DFT results

According to DFT-PBE, HoZrS2 (R-3m) has an E_f of -1.7 eV per atom.